Computed values

| Compound | Space group | Method | Remark | Net moment [μB/formula unit] |
|---|---|---|---|---|
| rocksalt lanthanum monosulfide | Fm-3m, cubic | r²SCAN | - | 0.00 |
| WBi3 | P-3m1 | r2SCAN+rVV10 | - | 0.00 |
| SrCo<sub>4</sub>O<sub>7</sub> (strontium cobalt oxide) | C2/c, monoclinic | PBE+U | - | 0.00 |
| manganese bismuth telluride (Bi<sub>2</sub>MnTe<sub>4</sub>) | R-3m, rhombohedral | HSE | in its own antiferromagnetic order | 0.00 |
| Mg<sub>2</sub>SeS | Pnma, orthorhombic | SCAN | - | 0.00 |
| intermetallic Na<sub>3</sub>Au | Fm-3m, cubic | r²SCAN | - | 0.00 |
| CeAg2Ge2 | #139 | r²SCAN | - | 0.93 |
| RuSi2O6 | C2/c | r²SCAN | - | 0.00 |